Calculated properties

| crystal | space group | case | theory | Seebeck coefficient at 300 K (doping 1e+18 per cm³) [μV/K] | Seebeck coefficient at 300 K (doping 1e+19 per cm³) [μV/K] | Seebeck coefficient at 300 K (doping 1e+20 per cm³) [μV/K] | Seebeck coefficient at 300 K (doping 1e+21 per cm³) [μV/K] |
|---|---|---|---|---|---|---|---|
| LaP3O9 | C2221 | electrons | HSE06 with spin–orbit coupling | -416 | -224 | -69 | -6 |